- ZrAs (Fm-3m): PBEsol logarithmic average phonon frequency ω$_{log}$ 13.2 meV, defect-free London length λ$_L$ 43 nm, superconducting coherence length in the clean limit 110 nm, superconducting gap variation over the Fermi surface 67 %, electron–phonon coupling constant times mean square phonon energy 188 meV²